crystal  symmetry  theory  reflectance (λ = 450 nm) [%]  reflectance (λ = 550 nm) [%]  reflectance (λ = 633 nm) [%]  reflectance (λ = 650 nm) [%]
Hf2AuAl2  P4/mbm, No. 127  r2SCAN  49  49  50  50